First-principles data

| crystal | space group | system | functional | remark | result |
|---|---|---|---|---|---|
| Ag$_{3}$RbS$_{2}$ | C2/m | N$_{\mathrm{S}}$, site 4i at 0.48 0 0.77, in the growth that favours it most | r2SCAN with HSE06 band edges | - | formation energy with Fermi level at valence band top (charge +1) 4.45 eV; formation energy with Fermi level at valence band top (charge 0) 4.33 eV; formation energy with Fermi level at valence band top (charge -1) 5.30 eV |
| Ca6ZrSe8 | Fm-3m | - | r2SCAN+rVV10 | - | highest phonon frequency 269 cm-1; highest longitudinal phonon frequency at gamma 269 cm-1; mean phonon frequency 154 cm-1; Debye temperature of the mean phonon frequency 295 K; widest phonon gap 0 cm-1; zero point energy 28.6 meV/atom |
| AlB$_{2}$ (10$\bar{1}$1)/c-BN (110) | - | - | r2SCAN+rVV10 with HSE06 band edges | this method failed a lab check: a barrier's change between two metals on one substrate | electron barrier 2.92 eV; hole barrier 2.87 eV |
| AgCd2InS4 | I-42m | - | r²SCAN | - | band gap's slope at 300 K -0.26 meV/K; band gap's zero point shift -83 meV; band gap's shift at 300 K -126 meV; band gap's change from 0 to 300 K -43 meV; mean electronic permittivity 6.00 |